First-principles data

With HSE12s, we obtain for In₃GaAl₂As₂P₄ (Cm, monoclinic) (remark: doubtful: it includes the strain energy of another functional's geometry) an excess enthalpy over a mechanical mixture of Cm In₃GaAl₂As₆ and Cm In₃GaAl₂P₆ of 0.151 meV/atom.